First-principles data

Task: estimate the PBE0 result for the Si–La complex (Si_{Hf}–La_{Hf}) in monoclinic hafnium dioxide (space group P21/c).
Answer: metastable transition level ε(0/+1) measured from the VBM 0.71 eV

Task: estimate the HSE06 result for the F–Al complex (F_{i}–Al_{Zr}) in baddeleyite (zirconium oxide) (remark: Al_Zr–F_i(0) can rearrange into a lower defect; Al_Zr–F_i can rearrange into a lower defect).
Answer: metastable transition level ε(-1/0) measured from the VBM 2.33 eV and metastable transition level ε(-1/0) measured down from the CBM 2.88 eV

Task: estimate the r2SCAN result for S on O's site next to a vacancy of O in alpha-quartz SiO2 (space group P3221).
Answer: metastable transition level ε(0/+1) measured from the VBM 0.98 eV

Q: What does r2SCAN give for the Li–C complex (Li_{Ga}–C_{N}) in hexagonal gallium mononitride (remark: C_N–Li_Ga can rearrange into a lower defect)?
A: The metastable transition level ε(+1/+2) measured from the VBM is 0.64 eV, the metastable transition level ε(0/+1) measured from the VBM is 1.34 eV, the metastable transition level ε(-1/0) measured from the VBM is 0.28 eV and the metastable transition level ε(-2/-1) measured from the VBM is 0.85 eV.